r²SCAN gives a neutral C vacancy in Ti3TaC (C2/m) (30-atom cell) a D(E) averaged from about 0.4 eV below to about 0.4 eV above EF of 0.955 states/eV per atom.
vdW-DF3-opt2 gives trigonal Pd2AuCuSn4 (P-3m1, no. 164) a D(E) averaged from about 0.4 eV below to about 0.4 eV above EF of 0.363 states/eV per atom.
r²SCAN predicts that tetragonal SrRu2BGe2 (P4/mmm, no. 123) has a D(E) averaged from about 0.4 eV below to about 0.4 eV above EF of 0.364 states/eV per atom.
vdW-DF2 predicts that Re substituting for Mn in MnAl12 (Im-3) (1 in 4) has a D(E) averaged from about 0.4 eV below to about 0.4 eV above EF of 0.331 states/eV per atom.
BEEF-vdW gives monoclinic Hf5MoC4N2 (C2/m, no. 12) a D(E) averaged from about 0.4 eV below to about 0.4 eV above EF of 0.263 states/eV per atom.
PBEsol gives N_i^0 in orthorhombic Mg2Ir3Zn3 (Amm2, no. 38) (simulation box of 24 atoms) a D(E) averaged from about 0.4 eV below to about 0.4 eV above EF of 0.518 states/eV per atom.
AM05 gives MgIn7 (Fm-3m) (remark: doubtful) a D(E) averaged from about 0.4 eV below to about 0.4 eV above EF of 0.516 states/eV per atom.
r²SCAN gives trigonal Ga12Al6O2N13As3 (P31m, no. 157) (middle one of the dopant pairs) a D(E) averaged from about 0.4 eV below to about 0.4 eV above EF of 0.100 states/eV per atom.
r²SCAN gives Sn_Mo in cubic perovskite BaMoO3 (Pm-3m, no. 221) (site fraction 1/8) a D(E) averaged from about 0.4 eV below to about 0.4 eV above EF of 0.370 states/eV per atom.
r²SCAN gives a neutral Ni vacancy in FePt4Ni4 (I4/mmm) (27-atom cell) a D(E) averaged from about 0.4 eV below to about 0.4 eV above EF of 0.746 states/eV per atom, a degree of spin polarisation around EF of -46.75 %, a total magnetic moment per cell of 23.02 Bohr magnetons and a largest local magnetic moment (spin contribution) of 3.388 Bohr magnetons.
BEEF-vdW predicts that triclinic Ca2MgTl4Al2 (P-1, no. 2) (P-1 site ordering, fraction of unlike pairs = 67%) has a D(E) averaged from about 0.4 eV below to about 0.4 eV above EF of 0.408 states/eV per atom.
PBEsol predicts that trigonal RaIrPtO6 (P-31m, no. 162) has a D(E) averaged from about 0.4 eV below to about 0.4 eV above EF of 0.611 states/eV per atom and an energy relative to the P312 ordering of -1.520 meV/atom.
rMS-RPBEl predicts that cubic perovskite BaNbO3 (Pm-3m, no. 221) has a D(E) averaged from about 0.4 eV below to about 0.4 eV above EF of 0.257 states/eV per atom.
LDA gives La2AgSi3 (Fmmm) a D(E) averaged from about 0.4 eV below to about 0.4 eV above EF of 0.397 states/eV per atom.
PBEsol predicts that Ti_Nb^0 (site 2 of 2) in tetragonal Nb2TiMoC4 (I-4m2, no. 119) (simulation box of 32 atoms) has a D(E) averaged from about 0.4 eV below to about 0.4 eV above EF of 0.405 states/eV per atom.
HSEsol predicts that Va_Ti^0 (14-fold site) in tetragonal Ti2Ni2Cu2InAl (P-4m2, no. 115) (simulation box of 32 atoms) has a D(E) averaged from about 0.4 eV below to about 0.4 eV above EF of 0.387 states/eV per atom.